crystal & symmetry & case & method & remark & electrical resistivity at 600 K from dynamical mean-field theory [μΩ·cm] & DMFT thermopower in the paramagnetic state at 600 K [μV/K] \\
\hline
Fe₆GeTe₄Se₄ & C222 & double counting: fixed, bands: r2scan, kelvin: 600 & r2SCAN+DMFT at 600 K with a fixed double counting, paramagnetic, with an assumed rate for phonons & with mostly assumed scattering & 369 & 33 \\